First-principles data

crystal	space group	method	B$_0$ [GPa]
ZnMgGeO$_4$	Imma	r2SCAN	186